{"formula": "Co6Zn", "sg": "R-3", "case": "transition: Curie", "xc": "LDA force theorem, mean field", "mean-field TC from force-theorem exchange parameters [K]": 1132}
{"formula": "La2CoMnO6", "sg": "R-3", "case": "transition: Curie", "xc": "PBE force theorem, mean field", "mean-field TC from force-theorem exchange parameters [K]": 467}
{"formula": "ZrFeSi", "sg": "Pnma", "case": "transition: Curie", "xc": "PBE force theorem, mean field", "mean-field TC from force-theorem exchange parameters [K]": 742}